CoHf$_{3}$N (Cmcm, orthorhombic) was studied in r²SCAN, where its μ_0M (r2SCAN) equals 0.11 T.